Simulation summary

Cl$_{7}$Ga$_{2}$OSb (P2$_{1}$/m), Sb-121 Mossbauer data | r²SCAN+rVV10 | isomeric shift of Sb referred to InSb -6.59 mm/s | eQV_zz(Sb) 14.10 mm/s | V$_{zz}$(Sb) -32.2 ×10²¹ V/m² | quadrupole asymmetry parameter for antimony 0.65
Nb14SnSb (Cmmm), 121Sb Mössbauer spectrum | r²SCAN | isomeric shift of Sb referred to InSb 2.60 mm/s | eQV_zz(Sb) 1.14 mm/s | V$_{zz}$(Sb) 2.61 ×10²¹ V/m² | quadrupole asymmetry parameter for antimony 0.99
As$_{2}$InPd$_{7}$Sb$_{2}$ (I4/mmm), Sb-121 Mossbauer data | r²SCAN | isomeric shift of Sb referred to InSb -1.66 mm/s | eQV_zz(Sb) 3.55 mm/s | V$_{zz}$(Sb) -8.11 ×10²¹ V/m² | quadrupole asymmetry parameter for antimony 0.00
Al$_{2}$Ni$_{8}$Sb (C2/m), Sb-121 Mossbauer data | r²SCAN | isomeric shift of Sb referred to InSb 3.24 mm/s | eQV_zz(Sb) 2.77 mm/s | V$_{zz}$(Sb) -6.33 ×10²¹ V/m² | quadrupole asymmetry parameter for antimony 0.29
AlPt$_{2}$SbZr$_{2}$ (I$\bar{4}$2d), Sb-121 Mossbauer data | r²SCAN | isomeric shift of Sb referred to InSb 2.04 mm/s | eQV_zz(Sb) -0.45 mm/s | V$_{zz}$(Sb) 1.03 ×10²¹ V/m² | quadrupole asymmetry parameter for antimony 0.00
Nb$_{3}$Sb$_{2}$Te$_{5}$ (I$\bar{4}$3m), Sb-121 Mossbauer data | r²SCAN | isomeric shift of Sb referred to InSb -0.96 mm/s | eQV_zz(Sb) -15.70 mm/s | V$_{zz}$(Sb) 35.8 ×10²¹ V/m² | quadrupole asymmetry parameter for antimony 0.00
Ba$_{2}$GaO$_{6}$Sb (Fm$\bar{3}$m), Sb-121 Mossbauer data | r²SCAN | isomeric shift of Sb referred to InSb 8.11 mm/s | eQV_zz(Sb) 0.00 mm/s
K2LiSbBr6 (R-3), 121Sb Mössbauer spectrum | r²SCAN+rVV10 | isomeric shift of Sb referred to InSb -9.88 mm/s | eQV_zz(Sb) -0.24 mm/s | V$_{zz}$(Sb) 0.56 ×10²¹ V/m² | quadrupole asymmetry parameter for antimony 0.00